Ta2GaC(0001)/HgCdTe2(100) [zincblende (110)]
functional: r2SCAN+rVV10
remark: this method failed a lab check: work of separation
work of separation: 2.36 J/m2

I4/m Zr5Te4(100) on Ia-3 Gd2O3(110)
functional: r2SCAN+rVV10
remark: this method failed a lab check: work of separation
work of separation: 0.83 J/m2